DFT results

Within r2SCAN+rVV10, HfZnCl₆ (space group P-31c, No. 163) is found to have a size of the Hf NMR quadrupolar coupling CQ of 107 MHz, a highest pure quadrupole resonance frequency of hafnium of 23.0 MHz, an electric field gradient (EFG) Vzz at chlorine nuclei of -6.94 ×10²¹ V/m², an EFG asymmetry parameter η at the Cl site of 0.43, a size of the Cl NMR quadrupolar coupling CQ of 13.7 MHz and a highest pure quadrupole resonance frequency of chlorine of 7.06 MHz. Within r2SCAN+rVV10, NaHIBr (space group Cm) is found to have a size of the H NMR quadrupolar coupling CQ of 0.035 MHz, a highest pure quadrupole resonance frequency of hydrogen of 0.026 MHz, an electric field gradient (EFG) Vzz at iodine nuclei of 41.4 ×10²¹ V/m², an EFG asymmetry parameter η at the I site of 0.03, a size of the I NMR quadrupolar coupling CQ of 689 MHz and a highest pure quadrupole resonance frequency of iodine of 207 MHz. BaZnAlF7 (space group P21/c) was studied in r2SCAN, where its size of the Zn NMR quadrupolar coupling CQ equals 6.46 MHz, its highest pure quadrupole resonance frequency of zinc equals 1.83 MHz, its electric field gradient (EFG) Vzz at aluminum nuclei equals 0.76 ×10²¹ V/m², its EFG asymmetry parameter η at the Al site equals 0.33, its size of the Al NMR quadrupolar coupling CQ equals 2.71 MHz and its highest pure quadrupole resonance frequency of aluminum equals 0.796 MHz. Within r2SCAN, Zn₇CuSr₂ (space group P-4m2, No. 115) is found to have a size of the Cu NMR quadrupolar coupling CQ of 17.5 MHz and a highest pure quadrupole resonance frequency of copper of 8.77 MHz.